La8AuGe5 in I-4, tetragonal / r²SCAN / energy above hull (E_hull) 26 meV/atom / cohesive energy 4.79 eV/atom / DOS at EF 0.67 per eV per atom / band value of the electronic specific heat coefficient 22.0 mJ/(mol K²) / mass density 6.73 g/cm^3 / formation enthalpy with spin-orbit coupling -0.923 eV/atom
Fe2VTe4 in C2/m, monoclinic / r²SCAN / energy above hull (E_hull) 70 meV/atom / cohesive energy 3.54 eV/atom / DOS at EF 0.46 per eV per atom / band value of the electronic specific heat coefficient 7.56 mJ/(mol K²) / mass density 6.15 g/cm^3 / formation enthalpy with spin-orbit coupling -0.233 eV/atom
LaRh2P2 in P4/nmm, tetragonal / r²SCAN, quasi-harmonic to first order, at constant pressure, with the electrons' part, if any / Cp(300 K) from r2SCAN 119.0 J/(mol K)
TaSiP, slab cut parallel to the (100) plane, about 8 Å thick (on the ordered crystal's own axes), with Nb for the outermost Ta / PBEsol+DMFT / Sommerfeld parameter γ 3.834 mJ/(mol K²)
Hf2TaAg in P4/mmm / r²SCAN / energy above hull (E_hull) 101 meV/atom / cohesive energy 5.87 eV/atom / DOS at EF 0.64 per eV per atom / band value of the electronic specific heat coefficient 6.04 mJ/(mol K²) / mass density 13.47 g/cm^3 / formation enthalpy with spin-orbit coupling 0.016 eV/atom
Zr3Mn4Ge4 in Immm, orthorhombic / r²SCAN / energy above hull (E_hull) 42 meV/atom / cohesive energy 4.71 eV/atom / DOS at EF 0.46 per eV per atom / band value of the electronic specific heat coefficient 11.9 mJ/(mol K²) / mass density 7.10 g/cm^3
VNO in P21/c, monoclinic / PBEsol / frequency of the lowest Γ-point optical mode (negative values denote imaginary frequencies) 190.4 cm⁻¹ / isotropically averaged linear thermal expansion coefficient (TEC) at 300 K 5.978 ppm/K / Grüneisen coefficient at a temperature of 300 K 1.421 / heat capacity at 300 K under constant pressure 51.81 J/(mol K) / entropy S at T = 298.15 K 38.07 J/(mol K)
rhombohedral LiTi2(PO4)3 / r²SCAN / vibrational contribution to the entropy at 50 K 18 J/(mol K) / vibrational contribution to the entropy at 100 K 70 J/(mol K) / vibrational contribution to the entropy at 200 K 185 J/(mol K) / vibrational contribution to the entropy at 298 K 290 J/(mol K) / vibrational contribution to the entropy at 600 K 529 J/(mol K) / vibrational contribution to the entropy at 1000 K 738 J/(mol K)
LaYPdAu in F-43m, cubic / r²SCAN / energy above hull (E_hull) 102 meV/atom / cohesive energy 4.70 eV/atom / DOS at EF 0.74 per eV per atom / band value of the electronic specific heat coefficient 7.00 mJ/(mol K²) / mass density 9.13 g/cm^3 / formation enthalpy with spin-orbit coupling -0.820 eV/atom
YTi4N6 in Cmcm, orthorhombic / r²SCAN / energy above hull (E_hull) 0.0 meV/atom / cohesive energy 6.52 eV/atom / DOS at EF 0.16 per eV per atom / band value of the electronic specific heat coefficient 4.2 mJ/(mol K²) / mass density 5.24 g/cm^3
Pt8Al21 with Co on 8 of 16 Pt sites / r²SCAN / relative formation volume -4.27 % / heat of formation (ΔH_form) -0.6003 eV/atom / signed distance to the convex hull of competing phases (negative if stable) 0.0074 eV/atom
Zr3Zn2O in P4132 / r²SCAN / energy above hull (E_hull) 57 meV/atom / cohesive energy 4.94 eV/atom / DOS at EF 0.69 per eV per atom / band value of the electronic specific heat coefficient 9.72 mJ/(mol K²) / mass density 7.20 g/cm^3
V2Co3Zn in P4/mmm / r²SCAN / energy above hull (E_hull) 30 meV/atom / cohesive energy 4.29 eV/atom / DOS at EF 0.46 per eV per atom / band value of the electronic specific heat coefficient 6.48 mJ/(mol K²) / mass density 8.05 g/cm^3
Ti2CrIr2CuAl2 in P-4m2, tetragonal / r²SCAN / energy above hull (E_hull) 0.0 meV/atom / cohesive energy 5.52 eV/atom / DOS at EF 0.24 per eV per atom / band value of the electronic specific heat coefficient 4.56 mJ/(mol K²) / mass density 9.64 g/cm^3 / formation enthalpy with spin-orbit coupling -0.742 eV/atom
Ni9S8 in C222, orthorhombic / r²SCAN / energy above hull (E_hull) 17 meV/atom / cohesive energy 4.31 eV/atom / DOS at EF 0.60 per eV per atom / band value of the electronic specific heat coefficient 24.1 mJ/(mol K²) / mass density 5.48 g/cm^3 [experimental value: density = 5.273 g/cm³ (godlevskite, calculated from X-ray cell)]
Ni2Se3 (0001) in R-3c, rhombohedral, 7.8 Å film / PBEsol+DMFT / Sommerfeld parameter γ 12.465 mJ/(mol K²)
Sr2Zn3Al2 in C2/m, monoclinic / r²SCAN / energy above hull (E_hull) 82 meV/atom / cohesive energy 2.38 eV/atom / DOS at EF 0.40 per eV per atom / band value of the electronic specific heat coefficient 6.51 mJ/(mol K²) / mass density 4.41 g/cm^3
YZn11Ge in C2/m, monoclinic / r²SCAN / energy above hull (E_hull) 75 meV/atom / cohesive energy 2.00 eV/atom / DOS at EF 0.24 per eV per atom / band value of the electronic specific heat coefficient 7.4 mJ/(mol K²) / mass density 7.23 g/cm^3
Fe4SeS5 in C2 / PBEsol+DMFT / Sommerfeld parameter γ 9.92 mJ/(mol K²)
NaLuRhSb in P-43m / PBEsol+DMFT / Sommerfeld parameter γ 3.232 mJ/(mol K²)
CaAu2Sb in Pmmm, orthorhombic / r²SCAN / energy above hull (E_hull) 95 meV/atom / cohesive energy 3.47 eV/atom / DOS at EF 0.21 per eV per atom / band value of the electronic specific heat coefficient 2.00 mJ/(mol K²) / mass density 9.90 g/cm^3 / formation enthalpy with spin-orbit coupling -0.596 eV/atom
Ba3Sc2HfO9 in P-3m1 / r²SCAN / energy above hull (E_hull) 65 meV/atom / cohesive energy 6.32 eV/atom / DOS at EF 0.48 per eV per atom / band value of the electronic specific heat coefficient 17.1 mJ/(mol K²) / mass density 6.24 g/cm^3 / formation enthalpy with spin-orbit coupling -3.251 eV/atom
La2MgSnN in P4/mmm, tetragonal / r²SCAN / energy above hull (E_hull) 54 meV/atom / cohesive energy 4.51 eV/atom / DOS at EF 0.48 per eV per atom / band value of the electronic specific heat coefficient 5.60 mJ/(mol K²) / mass density 6.06 g/cm^3 / formation enthalpy with spin-orbit coupling -0.984 eV/atom
LaYAu2 in Amm2, orthorhombic / r²SCAN / energy above hull (E_hull) 20 meV/atom / cohesive energy 4.63 eV/atom / DOS at EF 0.63 per eV per atom / band value of the electronic specific heat coefficient 5.92 mJ/(mol K²) / mass density 10.03 g/cm^3 / formation enthalpy with spin-orbit coupling -0.942 eV/atom
SrMgPdSi2 in I-4m2, tetragonal / r²SCAN / energy above hull (E_hull) 36 meV/atom / cohesive energy 3.97 eV/atom / DOS at EF 0.30 per eV per atom / band value of the electronic specific heat coefficient 3.50 mJ/(mol K²) / mass density 4.61 g/cm^3
amorphous AlSiYOx (Al:Si:Y = 74:18:8) / r²SCAN+rVV10 (remark: a learned potential made the glass) / phonon entropy Sph (T = 300 K) 1.67 k_B per atom / phonon zero-point energy 91.5 meV/atom
Ba2PdZn3Ge4 in P-4m2 / r²SCAN / energy above hull (E_hull) 63 meV/atom / cohesive energy 3.28 eV/atom / DOS at EF 0.37 per eV per atom / band value of the electronic specific heat coefficient 8.6 mJ/(mol K²) / mass density 6.69 g/cm^3
TiCoCuAl in Pmmm, orthorhombic / PBEsol+DMFT / Sommerfeld parameter γ 10.120 mJ/(mol K²)
BaPtZnIn2 in P4/nmm, tetragonal / r²SCAN / energy above hull (E_hull) 55 meV/atom / cohesive energy 3.41 eV/atom / DOS at EF 0.60 per eV per atom / band value of the electronic specific heat coefficient 7.05 mJ/(mol K²) / mass density 8.32 g/cm^3 / formation enthalpy with spin-orbit coupling -0.596 eV/atom
TaSe2 in P-6m2 / r²SCAN+rVV10 / isochoric molar heat capacity at 50 K 21.0 J/(mol K) / isochoric molar heat capacity at 100 K 47.7 J/(mol K) / isochoric molar heat capacity at 200 K 66.0 J/(mol K) / isochoric molar heat capacity at 298 K 70.5 J/(mol K)
Sr2La2MgRu3O12 in P21/c, monoclinic / r²SCAN / energy above hull (E_hull) 20 meV/atom / cohesive energy 5.75 eV/atom / DOS at EF 0.14 per eV per atom / band value of the electronic specific heat coefficient 6.4 mJ/(mol K²) / mass density 6.61 g/cm^3
RhNiP in P-62m, hexagonal / PBEsol+DMFT / Sommerfeld parameter γ 3.750 mJ/(mol K²)